strontium aluminum boride (SrAl2B28) (space group No. 1) by HSE => bandgap calculated with spin–orbit coupling (SOC) 1.43 eV
C6H20FeN14O8 (space group No. 2) by r²SCAN+rVV10 => second-order elastic constant C45 0.9 GPa, second-order elastic constant C46 -0.7 GPa, second-order elastic constant C56 0.7 GPa
calcium hafnium platinum germanide (Ca2HfPt4Ge3) (space group No. 115) by r²SCAN => V/N 19.1 Å^3/atom
Hf-Mo-Zn compound Hf6MoZn5 (space group No. 65) by r²SCAN => imaginary part of the interband dielectric function at 3 eV 19, imaginary part of the interband dielectric function at 5 eV 7.7
C16H10ClNO2 (space group No. 2) by r²SCAN+rVV10 => 2p orbital population per N atom (occupied states) 3.6, VBM-referenced center of mass of the occupied N 2p partial DOS -3.50 eV, 3p orbital population per Cl atom (occupied states) 5.0, VBM-referenced center of mass of the occupied Cl 3p partial DOS -3.07 eV
α-SnSe (space group Pnma), In on Sn's site, in the growth that favours it most by r²SCAN+rVV10 with HSE06 band edges (remark: further charges may be stable) => defect formation energy at mid-gap 0.47 eV
Ag3SiSe4 (space group I-42m), (001) surface, ending in half a plane of Ag over 2 Se by r²SCAN+rVV10 => half the trace of the surface stress tensor (tensile positive) 0.2 N/m
thulium nickel germanide (TmNiGe) (space group No. 62), (0 0 1) slab, terminated by Tm over NiGe by r²SCAN => outward relaxation of surface Tm atoms relative to the slab center -0.24 Å
Tl4PoSe4 (space group No. 12) by r²SCAN+rVV10 => energy above hull (E_hull) 0.0 meV atom⁻¹, cohesive energy (E_coh) 2.90 eV atom⁻¹, calculated density 8.35 g cm⁻³, E_form (SOC) -0.301 eV atom⁻¹
AgMn3(CO3)4 (space group R32) by HSE => calculated band gap E_g 0.00 eV
RbK2PuBr6 (space group P21/c) by r²SCAN+rVV10 => magnetic moment per atom 0.50 μB per atom
AuBr(001)/SrMg2As2(10-11) heterointerface by r²SCAN+rVV10 with HSE06 band edges => valence band lineup (film measured from the substrate) -1.64 eV, conduction band lineup (film measured from the substrate) -0.99 eV